a-ScO$_{0.91}$N$_{0.39}$/4H-SiC stack by r2SCAN (remark: a learned potential made the glass) => dielectric layer mass density 3.66 g/cm^3, ε$_{inf}$ (insulator) 5.08
a-Hf$_{0.6}$Al$_{0.4}$O$_{1.8}$/1L-MoTe$_{2}$ stack by r2SCAN (remark: a learned potential made the glass; this method failed its lab check) => dielectric layer mass density 6.799 g/cm^3, ε$_{inf}$ (insulator) 3.499
a-B$_{0.9}$Ti$_{0.1}$O$_{1.55}$/GaP stack by r2SCAN (remark: a learned potential made the glass; this method failed its lab check) => dielectric layer mass density 1.670 g/cm^3, ε$_{inf}$ (insulator) 2.120